Calculated properties

ZnAl₈As₆Se₄ [C222] by r²SCAN+rVV10 => unit cell volume (38 atoms) 878.9 Å³, volume per atom 23.13 Å³
Ti5Re3 [Pmm2] by r²SCAN+SOC => cell volume 125.7 Å³, number of atoms in the cell 8
NaLiBa2Nb4O12 [I4/mmm] by MS0 => cell volume V 519.5 Å³, number of atoms in the cell 40
LaMo3N5 [Pma2] by r2SCAN => unit-cell volume 441.7 Å³, number of formula units Z 4
TaWGe [P4/nmm] by HSE06 => unit-cell volume (6 atoms) 97.78 Å³
Hf₂Se₃Te [Cm] by r²SCAN+D3(BJ) => cell volume 322.4 Å³, number of formula units Z 2
Ta4NbN5 [P-6m2] by rSCAN => unit cell volume 108.3 Å³, number of atoms in the cell 10, volume per atom 10.83 Å³
BaCeO3 [Pnma] by r2SCAN => unit-cell volume 342.4 Å³, number of formula units Z 4
RuIrF₆ [R3̄] by r²SCAN+rVV10 => volume of the conventional unit cell (hexagonal axes) 284.4 Å³, number of atoms in the cell 24
orthorhombic zinc silicon nitride [Pna2₁] by PBEsol => unit cell volume 164.1 Å³, number of atoms in the cell 16, volume per atom 10.26 Å³
LiMnOs₃ [P4/nmm] by r2SCAN => cell volume V (10 atoms) 150.8 Å³, volume per atom 15.08 Å³
Rb₅PdO₂I [P4/mmm] by r²SCAN+rVV10 => unit-cell volume (9 atoms) 290.2 Å³, volume per atom 32.25 Å³
PtPdS₄ [P2₁/c] by rev-vdW-DF2 => unit cell volume (12 atoms) 234.9 Å³, volume per atom 19.58 Å³
hexagonal zinc selenide by PBE => unit-cell volume 94.00 Å³, number of formula units Z 2
Nb₄InAlC₂ [P6̄m2] by SCAN => unit cell volume 120.2 Å³, number of formula units Z 1, volume per atom 15.03 Å³
Cs₃(NH₃)₄H₃ [I4̄3d] by r2SCAN => cell volume V 1124 Å³, number of atoms in the cell 88
Rb2CuSbBr6 [I4/m] by HSEsol => unit cell volume 615.4 Å³, number of atoms in the cell 20, volume per atom 30.77 Å³
TiFeCoGa [F4̄3m] by SevenNet-0 (machine-learned potential) => unit cell volume 197.1 Å³, number of formula units Z 4, volume per atom 12.32 Å³
ScTcGe [P-62m] by r2SCAN => cell volume V (Z = 3) 148.3 Å³, volume per atom 16.48 Å³
Sc2Sb [I4/mmm] by r²SCAN+rVV10 => unit cell volume (Z = 4) 277.9 Å³, volume per atom 23.16 Å³
Al₄P₃As [R3m] by PBEsol => unit cell volume (hexagonal axes) 505.4 Å³, number of formula units Z 3
SnSiGe2 [Pmm2] by r2SCAN => unit cell volume (4 atoms) 99.80 Å³, volume per atom 24.95 Å³
Ag₂SnSi [Pmn2₁] by PET-MAD-S 1.6 (machine-learned potential) => volume of the unit cell 159.3 Å³, number of atoms in the cell 8
RhPt₂Cu [R3̄m] by r2SCAN => unit cell volume (hexagonal axes) 337.9 Å³, number of formula units Z 6, volume per atom 14.08 Å³